When Ac2AsH2I (space group P-3m1) is calculated with DFT-r2SCAN, the valence-band separation Ev1 − Ev2 is 0.27 eV.

We ran r2SCAN+rVV10 on PtSe2 (space group R-3m) and found that its valence-band separation Ev1 − Ev2 is 0.49 eV.

We ran r2SCAN+rVV10 on C12H22Er2O23 (space group P1) and found that its valence-band separation Ev1 − Ev2 is 0.01 eV.

We ran r2SCAN+rVV10 on Na(CH4ON2)Cl·H2O (space group C2) and found that its valence-band separation Ev1 − Ev2 is 0.00 eV.

When C12H8F2N2 (space group P2_1/c) is calculated with r2SCAN+rVV10, the valence-band separation Ev1 − Ev2 is 0.00 eV.

We ran r2SCAN+rVV10 on C14H19BO4 (space group P2_1) and found that its valence-band separation Ev1 − Ev2 is 0.00 eV.

We ran DFT-r2SCAN on AgGa(SeO4)2 (space group C2/m) and found that its valence-band separation Ev1 − Ev2 is 0.17 eV.

We ran DFT-r2SCAN on KAlAs2O7 (space group P-1) and found that its valence-band separation Ev1 − Ev2 is 0.12 eV.

We ran DFT-r2SCAN on TlCdAlF6 (space group Imma) and found that its valence-band separation Ev1 − Ev2 is 0.00 eV.

We ran DFT-r2SCAN on RbSb(SO4)F2 (space group Pna2_1) and found that its valence-band separation Ev1 − Ev2 is 0.00 eV.

We ran DFT-r2SCAN on jarandolite (CaB3O4(OH)3) and found that its valence-band separation Ev1 − Ev2 is 0.00 eV.

When C15H12N2O6 (space group P-1) is calculated with r2SCAN+rVV10, the valence-band separation Ev1 − Ev2 is 0.01 eV.

When CaHAsO4 (space group P2/c) is calculated with DFT-r2SCAN, the valence-band separation Ev1 − Ev2 is 0.33 eV.